When lanthanum replacing strontium (La(Sr)) in Sr2MgTeO6 in C2/m (in the growth regime where the defect forms most readily) is calculated with r²SCAN with HSE06 band edges (remark: further charges may be stable), the E_form at the VBM (q = +1) is -2.85 eV and the E_form at the VBM (q = -1) is 5.91 eV.
We ran r²SCAN with HSE06 band edges on carbon replacing oxygen (C(O)) in ZnSeO3 in Pnma (Wyckoff position 8d at (0.19, 0.08, 0.37), chemical potential limit that minimizes the defect formation energy) (remark: further charges may be stable) and found that its E_form at the VBM (q = +2) is 2.99 eV, its E_form at the VBM (q = +1) is 5.22 eV, its E_form at the VBM (q = 0) is 7.35 eV and its E_form at the VBM (q = -1) is 9.63 eV.
We ran r²SCAN+rVV10 with HSE06 band edges on tin replacing arsenic (Sn(As)) in SbAsTeSe2 in R3m (in the growth regime where the defect forms most readily) and found that its E_form at the VBM (q = -1) is 0.62 eV.
We ran r²SCAN+rVV10 with HSE06 band edges on tungsten replacing tantalum (W(Ta)) in Rb2CuTaSe4 in Fddd (in the growth regime where the defect forms most readily) and found that its E_form at the VBM (q = +1) is -0.90 eV, its E_form at the VBM (q = 0) is 0.61 eV and its E_form at the VBM (q = -1) is 3.14 eV.
When a silicon antisite on the zinc site (Si(Zn)) in wurtzite-kesterite Cu2ZnSiS4 (in the growth regime where the defect forms most readily) is calculated with r²SCAN with HSE06 band edges (remark: further charges may be stable), the E_form at the VBM (q = -4) is 13.23 eV.
We ran r²SCAN with HSE06 band edges on strontium replacing cesium (Sr(Cs)) in CsOH·2H2O in Pca21 (4a site (0.15, 0.4, 0.39), most favorable growth conditions for the defect) and found that its E_form at the VBM (q = +1) is -2.17 eV, its E_form at the VBM (q = 0) is 3.75 eV and its E_form at the VBM (q = -1) is 9.89 eV.
We ran r²SCAN+rVV10 with HSE06 band edges on a selenium antisite on the molybdenum site (Se(Mo)) in MoSeS in P-3m1 (in the growth regime where the defect forms most readily) (remark: further charges may be stable) and found that its E_form at the VBM (q = +2) is 3.99 eV, its E_form at the VBM (q = +1) is 3.71 eV, its E_form at the VBM (q = 0) is 3.50 eV, its E_form at the VBM (q = -1) is 4.12 eV and its E_form at the VBM (q = -2) is 5.29 eV.
We ran r²SCAN with HSE06 band edges on an interstitial hydrogen atom (H(i)) in perovskite LaInO3 (in the growth regime where the defect forms most readily) and found that its E_form at the VBM (q = +1) is -1.54 eV and its E_form at the VBM (q = -1) is 6.10 eV.
When F on S's site in CaAl4S7 in Pmn21 (site 4b at 0.12 0.31 0.31, in the growth that favours it most) is calculated with r²SCAN with HSE06 band edges, the E_form at the VBM (q = +1) is -1.63 eV, the E_form at the VBM (q = 0) is 1.99 eV and the E_form at the VBM (q = -1) is 4.21 eV.
When strontium replacing silver (Sr(Ag)) in CaAg2SiSe4 in I222 (in the growth regime where the defect forms most readily) is calculated with r²SCAN+rVV10 with HSE06 band edges (remark: further charges may be stable), the E_form at the VBM (q = +1) is 0.75 eV, the E_form at the VBM (q = 0) is 1.54 eV and the E_form at the VBM (q = -1) is 2.84 eV.
We ran r²SCAN with HSE06 band edges on F on O's site in Bi4V2O11 in Cm (site 4b at 0.32 0.25 0.71, in the growth that favours it most) (remark: further charges may be stable; The perfect crystal gains by a distortion that a defect or a carrier set off in another calculation, so it is probably unstable at 0 K, and these numbers are for the undistorted form) and found that its E_form at the VBM (q = +1) is -1.94 eV and its E_form at the VBM (q = 0) is 0.77 eV.
We ran r²SCAN+rVV10 with HSE06 band edges on carbon replacing oxygen (C(O)) in CdI2-type NiO2 (in equilibrium with the host's decomposition products) (remark: further charges may be stable) and found that its E_form at the VBM (q = 0) is 9.76 eV, its E_form at the VBM (q = -1) is 11.56 eV and its E_form at the VBM (q = -2) is 14.79 eV.
When an oxygen monovacancy (V(O)) in TeO2 in C2/c (in the growth regime where the defect forms most readily) is calculated with r²SCAN+rVV10 with HSE06 band edges, the E_form at the VBM (q = +2) is -1.66 eV, the E_form at the VBM (q = +1) is -0.05 eV, the E_form at the VBM (q = 0) is 1.31 eV, the E_form at the VBM (q = -1) is 4.59 eV and the E_form at the VBM (q = -2) is 7.32 eV.
When carbon replacing oxygen (C(O)) in 3R-CuRhO2 (in the growth regime where the defect forms most readily) is calculated with r²SCAN with HSE06 band edges, the E_form at the VBM (q = -2) is 6.61 eV.
We ran r²SCAN with HSE06 band edges on an antimony monovacancy (V(Sb)) in Sr3Ga3SbSi2O14 in P321 (in the growth regime where the defect forms most readily) and found that its E_form at the VBM (q = +1) is 5.78 eV, its E_form at the VBM (q = 0) is 7.47 eV, its E_form at the VBM (q = -1) is 9.47 eV, its E_form at the VBM (q = -2) is 12.21 eV, its E_form at the VBM (q = -4) is 18.31 eV and its E_form at the VBM (q = -5) is 22.28 eV.
We ran r²SCAN+rVV10 with HSE06 band edges on a selenium monovacancy (V(Se)) in Rb2Sb2Se3S in P1 (1a site (0.93, 0.46, 0.93), most favorable growth conditions for the defect) (remark: further charges may be stable) and found that its E_form at the VBM (q = +2) is -0.42 eV, its E_form at the VBM (q = +1) is 0.17 eV and its E_form at the VBM (q = 0) is 0.94 eV.
We ran r²SCAN+rVV10 with HSE06 band edges on an arsenic monovacancy (V(As)) in CaAl2Si2-type BaCd2As2 (in the growth regime where the defect forms most readily) (remark: further charges may be stable) and found that its E_form at the VBM (q = +2) is 1.42 eV, its E_form at the VBM (q = +1) is 0.93 eV and its E_form at the VBM (q = 0) is 1.91 eV.
We ran r²SCAN+rVV10 with HSE06 band edges on a bismuth monovacancy (V(Bi)) in Bi3AsTe6 in R3m (3a site (0, 0, 0.51), most favorable growth conditions for the defect) and found that its E_form at the VBM (q = +1) is 0.91 eV and its E_form at the VBM (q = -3) is 1.39 eV.
We ran r²SCAN+rVV10 with HSE06 band edges on thulium replacing antimony (Tm(Sb)) in Sb2Te2S in R-3m (in the growth regime where the defect forms most readily) and found that its E_form at the VBM (q = 0) is 0.93 eV.
We ran r²SCAN with HSE06 band edges on fluorine replacing oxygen (F(O)) in HfZr3O8 in P1 (1a site (0.34, 0.36, 0.4), most favorable growth conditions for the defect) and found that its E_form at the VBM (q = +1) is -4.29 eV, its E_form at the VBM (q = 0) is 0.64 eV and its E_form at the VBM (q = -1) is 5.87 eV.
We ran r²SCAN with HSE06 band edges on interstitial oxygen (O(i)) in Ruddlesden–Popper Ba3Sn2O7 (in the growth regime where the defect forms most readily) (remark: further charges may be stable) and found that its E_form at the VBM (q = +1) is 1.04 eV, its E_form at the VBM (q = 0) is 2.03 eV, its E_form at the VBM (q = -1) is 4.88 eV and its E_form at the VBM (q = -2) is 7.58 eV.
When a Tm dopant on an Ag site in ordered Ba0.5Sr0.5AgTeF in P4mm (growth conditions giving the lowest defect formation energy) is calculated with r²SCAN with HSE06 band edges, the E_form at the VBM (q = +2) is 1.49 eV, the E_form at the VBM (q = 0) is 4.81 eV, the E_form at the VBM (q = -1) is 6.97 eV, the E_form at the VBM (q = -2) is 9.07 eV, the E_form at the VBM (q = -3) is 11.85 eV and the E_form at the VBM (q = -4) is 14.53 eV.
When a selenium monovacancy (V(Se)) in Cu2HgSiTe2Se2 in C2 (in the growth regime where the defect forms most readily) is calculated with r²SCAN+rVV10 with HSE06 band edges, the E_form at the VBM (q = 0) is 1.23 eV, the E_form at the VBM (q = -1) is 2.03 eV and the E_form at the VBM (q = -2) is 3.03 eV.
When interstitial gallium (Ga(i)) in chalcopyrite AgGaSe2 in I-42d (in the growth regime where the defect forms most readily) is calculated with r²SCAN+rVV10 with HSE06 band edges (remark: further charges may be stable), the E_form at the VBM (q = +1) is 1.66 eV and the E_form at the VBM (q = 0) is 3.08 eV.